{"compound": "As4Ga2SiZn", "space_group": "#121", "system": "temperature: 300 K", "method": "r2SCAN", "cubic forces at classical thermal displacements percent of harmonic": 16, "four phonon percent of heat carrying phonons scattering": 9, "tunnelling percent of conductivity": 0.00}
{"compound": "B4CuHo2O10", "space_group": "#14", "system": "temperature: 600 K", "method": "r2SCAN", "cubic forces at classical thermal displacements percent of harmonic": 16, "four phonon percent of heat carrying phonons scattering": 9, "tunnelling percent of conductivity": 23}
{"compound": "β-OsP4", "space_group": "P-1", "system": "at 600 K", "method": "r2SCAN", "cubic forces at classical thermal displacements percent of harmonic": 15, "four phonon percent of heat carrying phonons scattering": 3, "tunnelling percent of conductivity": 1}
{"compound": "bismuth gold oxide BiAuO3", "space_group": "#57", "system": "temperature: 300 K", "method": "r2SCAN", "cubic forces at classical thermal displacements percent of harmonic": 15, "four phonon percent of heat carrying phonons scattering": 18, "tunnelling percent of conductivity": 23}
{"compound": "Ba3CaSi2", "space_group": "Ibam", "system": "at 600 K", "method": "r2SCAN", "cubic forces at classical thermal displacements percent of harmonic": 28, "four phonon percent of heat carrying phonons scattering": 24, "tunnelling percent of conductivity": 25}
{"compound": "Na2Cu3Ge4O12", "space_group": "P-1", "system": "at 300 K", "method": "r2SCAN", "cubic forces at classical thermal displacements percent of harmonic": 17, "four phonon percent of heat carrying phonons scattering": 21, "tunnelling percent of conductivity": 18}
{"compound": "N2SiSr", "space_group": "#14", "system": "temperature: 600 K", "method": "r2SCAN", "cubic forces at classical thermal displacements percent of harmonic": 18, "four phonon percent of heat carrying phonons scattering": 19, "tunnelling percent of conductivity": 23}
{"compound": "strontium platinum oxide Sr3Pt2O6", "space_group": "#15", "system": "temperature: 300 K", "method": "r2SCAN", "cubic forces at classical thermal displacements percent of harmonic": 15, "four phonon percent of heat carrying phonons scattering": 5, "tunnelling percent of conductivity": 7}
{"compound": "AgHg2GaS4", "space_group": "I-42m", "system": "at 300 K", "method": "r2SCAN", "cubic forces at classical thermal displacements percent of harmonic": 25, "four phonon percent of heat carrying phonons scattering": 45, "tunnelling percent of conductivity": 35}
{"compound": "Ca8Bi3Sb3", "space_group": "C2", "system": "at 300 K", "method": "r2SCAN+rVV10", "cubic forces at classical thermal displacements percent of harmonic": 21, "four phonon percent of heat carrying phonons scattering": 6, "tunnelling percent of conductivity": 14}
{"compound": "BaGeO6Te", "space_group": "#163", "system": "temperature: 300 K", "method": "r2SCAN", "cubic forces at classical thermal displacements percent of harmonic": 12, "four phonon percent of heat carrying phonons scattering": 5, "tunnelling percent of conductivity": 3}
{"compound": "AsInS4", "space_group": "#82", "system": "temperature: 300 K", "method": "r2SCAN+rVV10", "cubic forces at classical thermal displacements percent of harmonic": 17, "four phonon percent of heat carrying phonons scattering": 13, "tunnelling percent of conductivity": 2}